First-principles data

compound & symmetry & theory & volume per atom [Å³/atom] \\
\hline
AgInPt$_2$ & Cmmm, #65 & r2SCAN & 17 \\